DFT results

La2Pt3Sn (P6_3/mmc) | DFT-r2SCAN | volume: 24 A^3/atom
MgScAlO4 (R3m) | DFT-r2SCAN | volume: 11 A^3/atom
BaPt4Bi12 (Im-3) | r²SCAN+rVV10 | volume: 29 A^3/atom
TiGeSi10N16 (Pm) | DFT-r2SCAN | volume: 11 A^3/atom
KRbAg2ZrTe4 (P2) | DFT-PBEsol | volume: 33 A^3/atom
SrZnOS (P6_3mc) | DFT-r2SCAN | volume: 19 A^3/atom
ThPa2O6 (P-3m1) | DFT-r2SCAN | volume: 14 A^3/atom
CsNa2GdBr6 (R3) | r²SCAN+rVV10 | volume: 34 A^3/atom
ScGaN2 (Cm), -1% uniaxial strain along [010] | PET-OMAD-S (machine-learned potential) | volume: 12 A^3/atom
Ir3PtSn4 (P2_1/c) | DFT-r2SCAN | volume: 20 A^3/atom